DFT results

Ba3SrGe2Se8 (Pm) / r²SCAN / direction-averaged optical dielectric constant: 5.314 / zero-frequency electronic refractive index (directional average): 2.305